DFT results

According to r²SCAN, Hf4Ti2SbAs2 in I-4m2 (remark: the magnetic order is undecided) has a max. atomic moment of 0.36 Bohr magnetons, a saturation magnetization of 0.00 T, a magnitude of the spin polarization at the Fermi level of 0.0 % and a lowest energy among non-FM spin configurations, referenced to FM of -3 meV per magnetic atom.

At the r²SCAN level, CsMnF4 in P4/mbm (remark: the magnetic order is undecided) shows a max. atomic moment of 3.25 Bohr magnetons, a saturation magnetization of 0.46 T and a lowest energy among non-FM spin configurations, referenced to FM of 0.0 meV per magnetic atom. When CsMnF4 (phase not stated) is measured, the ordered moment is 4.04 μB (powder, for Mn, neutron diffraction).

At the PBE level, cesium tetrafluoromanganate(II) in P21/m shows a max. atomic moment of 3.90 Bohr magnetons, a saturation magnetization of 0.00 T and a lowest energy among non-FM spin configurations, referenced to FM of 0.0 meV per magnetic atom.

According to PBE, TiCoGa in P-62m has a max. atomic moment of 0.28 Bohr magnetons, a saturation magnetization of 0.02 T, a magnitude of the spin polarization at the Fermi level of 37 % and a lowest energy among non-FM spin configurations, referenced to FM of 1 meV per magnetic atom.

According to r²SCAN, Mn3InC in Pm-3m (remark: the magnetic order is undecided) has a max. atomic moment of 3.19 Bohr magnetons, a saturation magnetization of 0.00 T, a magnitude of the spin polarization at the Fermi level of 0.0 % and a lowest energy among non-FM spin configurations, referenced to FM of -1 meV per magnetic atom.

At the r²SCAN+U level, LiNi3O4 in Cmmm (remark: the magnetic order is undecided) shows a max. atomic moment of 1.67 Bohr magnetons, a saturation magnetization of 0.17 T, a magnitude of the spin polarization at the Fermi level of 99 % and a lowest energy among non-FM spin configurations, referenced to FM of -47 meV per magnetic atom.

At the r²SCAN level, MnCoPtAl in F-43m shows a max. atomic moment of 3.58 Bohr magnetons, a saturation magnetization of 1.10 T, a magnitude of the spin polarization at the Fermi level of 74 % and a lowest energy among non-FM spin configurations, referenced to FM of 187.2 meV per magnetic atom.

At the r²SCAN+U level, FeInI4Br in P1 shows a max. atomic moment of 3.45 Bohr magnetons, a saturation magnetization of 0.00 T and a lowest energy among non-FM spin configurations, referenced to FM of -1 meV per magnetic atom.

According to r²SCAN, GdRuSi2 in P21/m has a max. atomic moment of 7.08 Bohr magnetons, a saturation magnetization of 0.00 T, a magnitude of the spin polarization at the Fermi level of 0.0 % and a lowest energy among non-FM spin configurations, referenced to FM of -4 meV per magnetic atom.

At the r²SCAN level, KBi2FeO6 in P21 shows a max. atomic moment of 3.68 Bohr magnetons, a saturation magnetization of 0.00 T and a lowest energy among non-FM spin configurations, referenced to FM of -120 meV per magnetic atom.

At the PBE level, FePS in P213 shows a max. atomic moment of 0.96 Bohr magnetons, a saturation magnetization of 0.28 T, a magnitude of the spin polarization at the Fermi level of 100 % and a lowest energy among non-FM spin configurations, referenced to FM of 16 meV per magnetic atom.

According to r²SCAN, GdGa4 in Imma has a max. atomic moment of 7.10 Bohr magnetons, a saturation magnetization of 0.00 T, a magnitude of the spin polarization at the Fermi level of 0.0 % and a lowest energy among non-FM spin configurations, referenced to FM of -17 meV per magnetic atom.